crystal & method & remark & hole barrier [eV] \\
\hline
amorphous Zr0.6Be0.4O1.6 on 4H-SiC & r2SCAN with hybrid band edges & a learned potential made the glass & 2.34 \\
I4/mcm CuAl2(101) on Pnma SnS(100) & r2SCAN+rVV10 with HSE06 band edges & this method failed a lab check: a barrier's change between two metals on one substrate & 0.81 \\
LaTa deposited on a-HfSiO$_4$ & r2SCAN with HSE06 band edges & a learned potential made the glass; doubtful & 5.04 \\
CoGe(100) on top of Bi$_{12}$GeO$_{20}$(110) & r2SCAN+rVV10 with HSE06 band edges & this method failed a lab check: a barrier's change between two metals on one substrate & 2.36 \\
YB$_{12}$ contact on InGaAs$_2$(110) & r2SCAN with HSE06 band edges & this method failed its lab check & 0.70 \\
crystalline Ta$_3$NbN$_4$ deposited on a-Al$_2$O$_3$ & r2SCAN with HSE06 band edges & a learned potential made the glass; doubtful & 4.039 \\
a-Ta$_{0.8}$B$_{0.2}$O$_{2.3}$/GaN & r2SCAN with hybrid band edges & a learned potential made the glass & 1.215 \\
largely disordered AgMg on amorphous HfO2 with 7 O/nm² between them & r2SCAN with HSE06 band edges & a learned potential made the glass; doubtful & 4.233 \\
Pt on amorphous ZrO2 & r2SCAN with HSE06 band edges & a learned potential made the glass; doubtful & 2.82 \\
crystalline MoTaN$_2$ deposited on a-Al$_2$O$_3$, with 7 interfacial O atoms per nm² & r2SCAN with HSE06 band edges & a learned potential made the glass; doubtful & 2.697 \\
crystalline Rh deposited on a-ZrO$_2$ & r2SCAN with HSE06 band edges & a learned potential made the glass; doubtful & 3.12 \\
amorphous LuYO3 on 4H-SiC & r2SCAN with hybrid band edges & a learned potential made the glass & 2.638 \\
crystalline V$_3$Zr deposited on a-HfO$_2$, with 2 interfacial O atoms per nm² & r2SCAN with HSE06 band edges & a learned potential made the glass; doubtful & 4.406 \\
Sr deposited on a-Al$_2$O$_3$ & r2SCAN with HSE06 band edges & a learned potential made the glass; doubtful & 5.032 \\
Pt$_3$Pd deposited on a-HfSiO$_4$ & r2SCAN with HSE06 band edges & a learned potential made the glass; doubtful & 3.29 \\
a-Al$_{0.6}$Hf$_{0.4}$O$_{1.7}$/4H-SiC & r2SCAN with hybrid band edges & a learned potential made the glass & 2.729 \\
crystalline Zr$_3$ScN$_4$ deposited on a-ZrO$_2$ & r2SCAN with HSE06 band edges & a learned potential made the glass; doubtful & 4.316 \\
largely disordered ScSr deposited on a-Al$_2$O$_3$, with 7 interfacial O atoms per nm² & r2SCAN with HSE06 band edges & a learned potential made the glass; doubtful & 5.285 \\
BiOCl monolayer in contact with Au(111) & r2SCAN+rVV10 with HSE06 band edges & this method failed a lab check: a barrier's change between two contacts, against spectra & 3.399 \\
Mo$_3$Hf deposited on a-HfO$_2$ & r2SCAN with HSE06 band edges & a learned potential made the glass; doubtful & 4.17 \\
Ta$_3$Cu deposited on a-HfSiO$_4$ & r2SCAN with HSE06 band edges & a learned potential made the glass; doubtful & 4.72 \\
crystalline HfTiN$_2$ deposited on a-ZrO$_2$, with 7 interfacial O atoms per nm² & r2SCAN with HSE06 band edges & a learned potential made the glass; doubtful & 3.14 \\
crystalline YZrN$_2$ deposited on a-HfO$_2$ & r2SCAN with HSE06 band edges & a learned potential made the glass; doubtful & 4.627 \\
BeHf deposited on a-ZrO$_2$ & r2SCAN with HSE06 band edges & a learned potential made the glass; doubtful & 4.17 \\
a-Ca$_{0.9}$Al$_{0.1}$O$_{1.05}$/GaN & r2SCAN with hybrid band edges & a learned potential made the glass & 0.879 \\
a-Al$_{0.8}$Ca$_{0.2}$O$_{1.02}$N$_{0.25}$/GaN & r2SCAN with hybrid band edges & a learned potential made the glass & 0.390 \\